* intermetallic Nb₂MoAu [P4/mmm, tetragonal]: r2SCAN meta-GGA shear modulus 55.5 GPa, Young's modulus (Y) 153 GPa, Poisson's ratio σ 0.37, mass density 11.5 g/cc, bulk modulus 201 GPa, Ranganathan–Ostoja-Starzewski anisotropy index 0.15
* magnesium zinc nickel oxide (MgZnNi₃O₈) [R3m, rhombohedral]: r²SCAN+U shear modulus 58 GPa, Young's modulus (Y) 153 GPa